formula & symmetry & method & electron density-of-states effective mass [mₑ] & valence-band DOS effective mass [mₑ] \\
\hline
triclinic Mo$_2$Bi$_3$SbO$_{12}$ & No. 1 & r²SCAN, without spin-orbit coupling, at 300 K & 2.74 & 4.87 \\